| crystal | space group | method | remark | result |
|---|---|---|---|---|
| HfNbCu | P4/nmm | DFT-r2SCAN | - | lightness in the CIE L*a*b* color space 79; color coordinate a* 0.00; colour coordinate b* 1; chroma in the CIE L*a*b* colour space 1 |
| CaCd7O8 | P3m1 | DFT-r2SCAN | without LO-TO splitting | maximum zone-center phonon frequency (no LO-TO splitting) 478 cm-1 |
| Pd6Ag2Sn | C2/m | DFT-r2SCAN | - | σ_abs/V for a small spherical nanoparticle in water at λ = 400–700 nm 21 μm²/μm³; σ_abs/V for a small spherical nanoparticle in water at λ = 700–1350 nm 5.1 μm²/μm³ |
| Tl2CeMgSe4 | P2/m | r2SCAN+rVV10 | - | electron effective mass m_n* (density of states) 27 m0; N_c at 300 K 3.6e+21 per cm³; ΔE to next CB 0.00 eV; hole effective mass m_h* 0.69 m0; density-of-states mass m_d* for holes 0.99 m0; N_V (300 K) 2.5e+19 per cm³ |